ScNi2 on Ga2AsSb(110) by r2SCAN with HSE06 band edges (remark: this method failed its lab check) => electron barrier -0.01 eV, hole barrier 0.42 eV
cubic YN(100) contacted by cubic Ir2P(100) by r2SCAN+rVV10 with HSE06 band edges (remark: this method failed a lab check: a barrier's change between two metals on one substrate) => electron barrier 0.09 eV, hole barrier 0.97 eV
Fm-3m Au(111) on I4/mmm Ba4Sb2O(001) by r2SCAN+rVV10 with HSE06 band edges (remark: this method failed a lab check: a barrier's change between two metals on one substrate) => electron barrier 0.422 eV, hole barrier 0.534 eV
cubic BaTe(100) contacted by hexagonal TaB2(10-12) by r2SCAN+rVV10 with HSE06 band edges (remark: this method failed a lab check: a barrier's change between two metals on one substrate) => electron barrier 0.26 eV, hole barrier 1.78 eV
P63/mmc Be(0001) on F-43m GaAs(111)A, fit 3 by r2SCAN+rVV10 with HSE06 band edges (remark: this method failed a lab check: a barrier's change between two metals on one substrate) => electron barrier 0.891 eV, hole barrier 0.415 eV [experimental value: Be on GaAs: Schottky barrier for electrons 0.81 eV ((110) face, 300 K, n-type, atomically clean surface, photoresponse)]
interface between La3Se4 and In2AsP(001) by r2SCAN with HSE06 band edges (remark: this method failed its lab check) => electron barrier -0.25 eV, hole barrier 1.00 eV
tetragonal Cu2ZnGeS4(001) contacted by hexagonal BaAg5(11-21) by r2SCAN+rVV10 with HSE06 band edges (remark: this method failed a lab check: a barrier's change between two metals on one substrate) => electron barrier 0.582 eV, hole barrier 1.08 eV
interface between CaSi and H-terminated diamond(001) by r2SCAN with HSE06 band edges (remark: this method failed its lab check) => electron barrier 2.64 eV, hole barrier 2.65 eV
interface between NbSi2 and AlGaAs2(001) by r2SCAN with HSE06 band edges (remark: this method failed a lab check: a barrier's change between two contacts on one III–V crystal; this method failed a lab check: a barrier's change between two nitrides or other such compounds on Si or Ge) => electron barrier 0.75 eV, hole barrier 0.99 eV
interface between NbIr3 and SiGe(001) by r2SCAN with HSE06 band edges (remark: this method failed its lab check) => electron barrier 0.65 eV, hole barrier 0.39 eV
interface between Sc3RuC4 and SiGe(001) by r2SCAN with HSE06 band edges (remark: this method failed its lab check) => electron barrier 0.40 eV, hole barrier 0.63 eV
Mg on CdSe(10-10) by r2SCAN with HSE06 band edges (remark: this method failed a lab check: a barrier's change between two contacts on one III–V crystal; this method failed a lab check: a barrier's change between two nitrides or other such compounds on Si or Ge) => electron barrier -0.357 eV, hole barrier 1.77 eV